DFT-HSE06 run on Ga3In2As3S3 (Pmm2) finished: net magnetisation = 0.00 μB per formula unit
rSCAN run on Cd2Ti (P6/mmm) (remark: other calculations of this phase find no net moment) finished: net magnetisation = 1.45 μB per formula unit
DFT-r2SCAN run on FeCoGe2 (P21) finished: net magnetisation = 0.00 μB per formula unit
DFT-r2SCAN run on Rh9Ti (P4/m) finished: net magnetisation = 0.00 μB per formula unit